Q: What does HSE06 + spin-orbit coupling give for electrons as charge carriers in BaAgAuGeSe4 (C2)?
A: The Seebeck coefficient at 300 K (doping 1e+18 per cm³) is -395 μV/K, the Seebeck coefficient at 300 K (doping 1e+19 per cm³) is -204 μV/K, the Seebeck coefficient at 300 K (doping 1e+20 per cm³) is -68 μV/K and the Seebeck coefficient at 300 K (doping 1e+21 per cm³) is -44 μV/K.

Task: estimate the r2SCAN meta-GGA result for MgAs2O6 (P-31m).
Answer: energy above hull 0.0 meV/atom, cohesive energy 4.49 eV/atom and density 5.00 g/cm³

Q: What does r2SCAN meta-GGA give for RbCu(CO3)2 (R-3)?
A: The nearest neighbours (C–O) is 1.28 Å, the nearest neighbours (Cu–O) is 2.00 Å and the nearest neighbours (Rb–O) is 2.84 Å.

Q: What does HSE06 + spin-orbit coupling give for Ca2AuN (calcium gold nitride) (Cmcm)?
A: The undoped carriers of each sign (300 K) is 8.7e+19 per cm³, the undoped carriers of each sign (600 K) is 1.3e+20 per cm³ and the undoped carriers of each sign (900 K) is 2e+20 per cm³.

Task: estimate the r2SCAN meta-GGA result for the Mg-Co-Ga compound Mg2CoGa8 (P4/mmm).
Answer: plasma frequency 6.23 eV, rms Fermi velocity 8.46 ×10⁵ m/s, resistivity times mean free path 11.7 ×10⁻¹⁶ Ω m², lowest plasma frequency 5.32 eV, highest plasma frequency 6.64 eV and resistivity times mean free path along best axis 10.8 ×10⁻¹⁶ Ω m²

Q: What does r2SCAN+rVV10 give for CaRuB (P4/nmm) (remark: metallic, and in good metals electrons carry most of the heat)?
A: The electronic thermal conductivity by Wiedemann Franz at 300 K (r2SCAN) is 37 W/(m K), the bulk over shear modulus is 1.52, the longitudinal sound speed is 4.57 km/s, the transverse sound speed is 2.70 km/s, the mean sound speed is 2.99 km/s, the Debye temperature is 323 K and the minimum lattice thermal conductivity is 0.73 W/(m K).

Task: estimate the HSE06 + spin-orbit coupling result for hole carriers in 1T-ZrS2 (P-3m1).
Answer: Seebeck coefficient at 600 K (doping 1e+18 per cm³) 639 μV/K, Seebeck coefficient at 600 K (doping 1e+19 per cm³) 441 μV/K, Seebeck coefficient at 600 K (doping 1e+20 per cm³) 244 μV/K and Seebeck coefficient at 600 K (doping 1e+21 per cm³) 88 μV/K

Task: estimate the r2SCAN meta-GGA result for the (111) surface of Hf-Ni-Pt compound HfNi2Pt (P4/mmm) (outermost layer HfNi2Pt, subsurface HfNi2Pt).
Answer: surface energy 2.06 J/m2